{"formula": "Mg2SrN2", "sg": "P-3m1, No. 164", "xc": "first-order quasi-harmonic phonons in HSE06 (with r2SCAN's k-mesh correction)", "Reuss bound on the bulk modulus at room temperature calculated with the HSE06 hybrid functional [GPa]": 97.9, "mean linear thermal expansion coefficient from 300 to 1000 K calculated with HSE06 [ppm/K]": 12.7, "orientationally averaged CLTE at room temperature calculated with HSE06 [ppm/K]": 11.1, "thermodynamic Grüneisen parameter at room temperature calculated with the HSE06 hybrid functional": 1.43, "HSE06 isobaric heat capacity at room temperature [J/(mol K)]": 102.5, "isochoric temperature derivative of pressure at room temperature from the HSE06 hybrid functional [MPa/K]": 3.33}